{"compound": "CoAg2Cu2Al5", "space_group": "Cm", "method": "r2SCAN+rVV10", "unit-cell volume [Å³]": 294.2, "number of atoms in the cell": 20}
{"compound": "LaYSn2Sb2O12", "space_group": "P31m", "method": "r²SCAN", "unit-cell volume [Å³]": 249.7, "number of atoms in the cell": 18}
{"compound": "Ag2HgZrTe4", "space_group": "I-42m", "method": "GGA-PBEsol", "unit-cell volume (Z = 2) [Å³]": 522.7, "volume per atom [Å³]": 32.67}
{"compound": "lithium hexahydroxostannate", "space_group": "P21/c", "method": "HSE06", "unit-cell volume (Z = 2) [Å³]": 257.1, "volume per atom [Å³]": 8.570}
{"compound": "Tl2SrCl4", "space_group": "P4122", "method": "r2SCAN+rVV10", "unit-cell volume (Z = 4) [Å³]": 901.9}
{"compound": "Cs2PbO3", "space_group": "Cmc21", "method": "r2SCAN+rVV10+SOC", "remark": "doubtful", "unit-cell volume (24 atoms) [Å³]": 528.6}
{"compound": "1T-titanium disulfide", "space_group": "P-3m1", "method": "LDA", "unit-cell volume [Å³]": 51.62, "number of formula units Z": 1}
{"compound": "Li4AuNI2", "space_group": "Immm", "method": "PBEsol+U", "unit-cell volume (16 atoms) [Å³]": 329.4, "volume per atom [Å³]": 20.58}
{"compound": "La3Sb2Te", "space_group": "Immm", "method": "r2SCAN+rVV10", "unit-cell volume (Z = 2) [Å³]": 413.2, "volume per atom [Å³]": 34.43}
{"compound": "BeF2", "space_group": "P6222", "method": "GGA-PBEsol", "unit-cell volume [Å³]": 110.6, "number of formula units Z": 3}
{"compound": "LiCa3RuO6", "space_group": "R-3c", "method": "r²SCAN", "unit-cell volume (hexagonal axes) [Å³]": 786.7, "number of formula units Z": 6}
{"compound": "IrGe4", "space_group": "P3121", "method": "SevenNet-l3i5 (machine-learned potential)", "unit-cell volume (15 atoms) [Å³]": 270.9}
{"compound": "Mg2ZnAl", "space_group": "Pm", "method": "MACE-MPA-0 (machine-learned potential)", "unit-cell volume (4 atoms) [Å³]": 76.33}
{"compound": "NaHF(BF4)", "space_group": "Cc", "method": "r²SCAN", "unit-cell volume [Å³]": 379.2, "number of atoms in the cell": 32}
{"compound": "In4GaAl2P7", "space_group": "R3m", "method": "SevenNet-0+D3(BJ) (machine-learned potential)", "unit-cell volume (hexagonal axes, 42 atoms) [Å³]": 970.2}
{"compound": "CaV2Ga4", "space_group": "I4/mmm", "method": "r2SCAN-L", "unit-cell volume (14 atoms) [Å³]": 228.4}
{"compound": "Al4SbAs3", "space_group": "Amm2", "method": "GGA-PBEsol", "unit-cell volume [Å³]": 391.4, "number of atoms in the cell": 16, "volume per atom [Å³]": 24.46}
{"compound": "AgHg2InSe4", "space_group": "I-42m", "method": "GGA-PBEsol", "unit-cell volume (Z = 2) [Å³]": 448.9, "volume per atom [Å³]": 28.05}
{"compound": "RhIr", "space_group": "P-3m1", "method": "GGA-PBEsol", "unit-cell volume (4 atoms) [Å³]": 55.35}
{"compound": "perovskite sodium magnesium hydride", "method": "r²SCAN", "unit-cell volume [Å³]": 218.2, "number of formula units Z": 4, "volume per atom [Å³]": 10.91}
{"compound": "tungsten", "space_group": "Fm-3m", "method": "GFN1-xTB (tight binding)", "unit-cell volume [Å³]": 67.40, "number of atoms in the cell": 4, "volume per atom [Å³]": 16.85}
{"compound": "Ge2Si3C5", "space_group": "R3m", "method": "r²SCAN", "unit-cell volume (hexagonal axes) [Å³]": 344.2, "number of atoms in the cell": 30, "volume per atom [Å³]": 11.47}
{"compound": "Li8Sn", "space_group": "I4/mmm", "method": "HSE06", "unit-cell volume (Z = 2) [Å³]": 345.7}
{"compound": "Fe2Ni", "space_group": "I4/mmm", "method": "GGA-PBEsol", "unit-cell volume (Z = 2) [Å³]": 65.25}